First-principles data

Q: What does MS2 give for spinel Sn3N4 (Fd-3m)?
A: The cell volume V is 752.6 Å³, the number of formula units Z is 8 and the volume per atom is 13.44 Å³.

Q: What does LDA give for Fe6ZnGe (P4/mmm)?
A: The cell volume V is 89.07 Å³ and the number of formula units Z is 1.

Q: What does HSE06 give for MgZn3Se4 (Cm)?
A: The unit-cell volume is 383.6 Å³ and the number of formula units Z is 2.

Task: estimate the r2SCAN result for Y2FeAl3 (R-3m).
Answer: cell volume (hexagonal axes) 350.1 Å³, number of atoms in the cell 18 and volume per atom 19.45 Å³

Q: What does r2SCAN give for Ti3Ni2Zn (P4/mmm)?
A: The cell volume V is 83.96 Å³, the number of atoms in the cell is 6 and the volume per atom is 13.99 Å³.

Task: estimate the vdW-DF result for vacancy-ordered double perovskite Rb2SnBr6 (Fm-3m).
Answer: unit-cell volume 1286 Å³ and number of atoms in the cell 36

Q: What does PBEsol give for Ti4Pd2Si3Ge (Amm2)?
A: The volume of the conventional unit cell is 294.2 Å³ and the number of formula units Z is 2.

Task: estimate the r2SCAN+rVV10 result for SnPb2O4 (P1).
Answer: unit-cell volume (Z = 2) 246.6 Å³ and volume per atom 17.62 Å³

Task: estimate the PET-OMAD-S (machine-learned potential) result for V2MoSe8 (Cmm2).
Answer: volume of the unit cell 630.5 Å³ and number of formula units Z 2

Task: estimate the PET-MAD-S 1.6+D3(BJ) (machine-learned potential) result for LiYCl4 (C2/m).
Answer: unit cell volume (Z = 2) 296.4 Å³

Task: estimate the SevenNet-0+D3(BJ) (machine-learned potential) result for LaYBiSc3O9 (Cm).
Answer: unit cell volume 395.7 Å³, number of formula units Z 2 and volume per atom 13.19 Å³

Task: estimate the PET-OMat-S (machine-learned potential) result for ordered Na3InAs1.5P0.5 (Cm).
Answer: cell volume V 646.7 Å³ and number of atoms in the cell 24

Task: estimate the MACE-MPA-0+D3(BJ) (machine-learned potential) result for C6N4 (P-43m) (remark: doubtful).
Answer: volume of the conventional unit cell (20 atoms) 131.0 Å³ and volume per atom 6.550 Å³

Task: estimate the PBEsol result for SiGe7 (P-4m2).
Answer: unit-cell volume 179.3 Å³ and number of formula units Z 1

Task: estimate the SevenNet-l3i5 (machine-learned potential) result for MgCo6Ga6 (P6/mmm).
Answer: unit cell volume (Z = 1) 173.0 Å³

Task: estimate the PBEsol result for K5H4Cl (R-3m).
Answer: unit-cell volume (hexagonal axes) 715.6 Å³ and number of formula units Z 3

Q: What does PET-OMAD-S (machine-learned potential) give for ordered Si0.5Sn0.5 (Cm)?
A: The unit-cell volume (16 atoms) is 427.7 Å³.

Task: estimate the r2SCAN result for LiLuGe2O6 (R3).
Answer: volume of the conventional unit cell (hexagonal axes, 30 atoms) 322.5 Å³ and volume per atom 10.75 Å³

Task: estimate the rigid-ion Morse (force field) result for BaNiO2 (P3121).
Answer: unit-cell volume 207.1 Å³ and number of atoms in the cell 12

Q: What does PW91 give for Bi (P4/nmm) (remark: doubtful)?
A: The volume of the unit cell is 70.10 Å³ and the number of atoms in the cell is 2.

Q: What does r2SCAN give for Rh5Pd2Zn (I4/mmm)?
A: The unit cell volume is 224.5 Å³, the number of formula units Z is 2 and the volume per atom is 14.03 Å³.

Q: What does PBE+D3 give for SbSeI (Pnma)?
A: The unit cell volume is 391.3 Å³ and the number of formula units Z is 4.

Q: What does PET-OMAD-S (machine-learned potential) give for HfMo (Fd-3m)?
A: The unit-cell volume (16 atoms) is 281.1 Å³.

Task: estimate the PBEsol result for Na2I3Br (C2/m).
Answer: conventional cell volume 463.9 Å³ and number of formula units Z 2

Task: estimate the PBE result for SnSi2 (I4/mmm).
Answer: volume of the unit cell 118.6 Å³ and number of atoms in the cell 6

Q: What does PBE give for CeRh6Si4 (P-6m2)?
A: The unit cell volume (Z = 1) is 162.8 Å³.

Q: What does r2SCAN give for Hf2W2MoTc2Zn (P4/mmm)?
A: The volume of the unit cell is 131.3 Å³ and the number of formula units Z is 1.

Task: estimate the r2SCAN result for V3Co (Pm-3n).
Answer: volume of the unit cell 98.62 Å³ and number of atoms in the cell 8

Q: What does r2SCAN+rVV10 give for LiGa3SnP4 (P63mc)?
A: The unit cell volume (18 atoms) is 382.7 Å³ and the volume per atom is 21.26 Å³.

Task: estimate the r2SCAN result for IrPTe (P21/c).
Answer: unit cell volume 231.9 Å³ and number of formula units Z 4

Q: What does PBE give for ordered Hf0.5Zr1.5Co (Fd-3m)?
A: The volume of the unit cell (96 atoms) is 1779 Å³ and the volume per atom is 18.53 Å³.

Task: estimate the PET-MAD-S 1.6 (machine-learned potential) result for Pb2NI (R-3m).
Answer: cell volume (hexagonal axes) 314.6 Å³ and number of atoms in the cell 12